Computed values

Within r2SCAN meta-GGA, the potassium indium iodide K3In2I5 in I4/mmm, #139 is found to have a lowest optical phonon frequency at Γ (imaginary shown as negative) of 12.49 cm-1, a mean electronic dielectric constant ε_∞ of 4.173 and an orientationally averaged refractive index in the long-wavelength limit of 2.043.

Within optB88-vdW, 3R-tungsten(IV) sulfide in R3m, #160 (-0.8% uniaxial strain parallel to [1-100]) is found to have a lowest optical phonon frequency at Γ (imaginary shown as negative) of 289.2 cm-1.

Pnma La2TiO5(001) on R-3c NdAlO3(10-14) was studied in r²SCAN+rVV10, where its smallest cross-interface atomic separation equals 1.92 Å and its interfacial dipole shift equals -1.50 eV.

ordered Mg0.25Zn0.75Se in I-42m, #121 was studied in HSE06 hybrid DFT, where its theoretical min. direct gap equals 2.74 eV and its theoretical electronic band gap E_g with SOC included equals 2.60 eV.

Sr2LaF7 in P3m1 was studied in r2SCAN meta-GGA, where its modulus of rigidity (G) equals 30.0 GPa, its tensile modulus equals 80.7 GPa, its transverse contraction ratio equals 0.35, its mass density equals 5.01 g/cm^3, its bulk modulus −V(∂P/∂V) equals 87.2 GPa and its universal anisotropy index A^U equals 1.3.

Within r²SCAN-L, the point defect Se_Br in ZrIBr2 in Cmcm, #63 (substitution level 1/16) is found to have a N(E) within ~0.4 eV of E_F of 0.232 states/eV per atom.

the potassium zinc iron fluoride K3ZnFe2F9 in C2, #5 was studied in r²SCAN+U, where its antiferromagnetic transition temperature equals 38 K, its MFA critical temperature T_c equals 74 K, its paramagnetic Curie temperature θ_p equals -84 K, its energy span of the magnon dispersion equals 9.3 meV, its speed of the fastest magnons equals 3.4 km/s and its slowest spin-wave velocity v_sw equals 2.3 km/s.

Within r2SCAN meta-GGA, CaMgGa2 in Fm-3m is found to have an E_form of -0.34 eV per atom.

Within TPSS, InAlN2 in P3m1 (+1% biaxial strain in the (11-20) plane) is found to have a theoretical bandgap energy of 0.77 eV. Experiment gives Al0.5In0.5N (alloy, wurtzite, P63mc) an optical gap of 2.56 eV (film, sputtered on sapphire, degenerate n-type 10^20-10^21 cm-3, Burstein-Moss shifted).

Within MS2, GeH2Cl2 in C2/m, #12 is found to have a m_e* of 0.55 m₀.

Within r²SCAN+rVV10, NdTe2Se in Cmcm, #63 is found to have a real permittivity ε′ at 633 nm of -3.7 and an imaginary part of the dielectric function at 633 nm of 2.2.

Within r2SCAN meta-GGA, Sr8Rh2Pd in P-1 is found to have a Rh–Rh nearest-neighbor distance of 2.64 Å, a nearest-neighbour Sr–Rh distance of 2.92 Å and a nearest-neighbour Sr–Pd distance of 3.01 Å.